Computed values

Task: estimate the DFT-HSE06 result for C10H6Cl6HgN2 in P-4b2.
Answer: computed direct band gap 4.37 eV, computed SOC-corrected band gap 4.10 eV and computed lowest direct energy gap with spin–orbit effects 4.32 eV